{"compound": "Ruddlesden-Popper strontium orthotitanate", "space_group": "I4/mmm, no. 139", "method": "r²SCAN", "mean linear thermal expansion (1000 K) [ppm/K]": 12.7, "mean linear thermal expansion (1300 K) [ppm/K]": 12.8}
{"compound": "FrGd2F7", "space_group": "Cmmm", "method": "r²SCAN", "hole mass (along a) [m_e]": 6.5}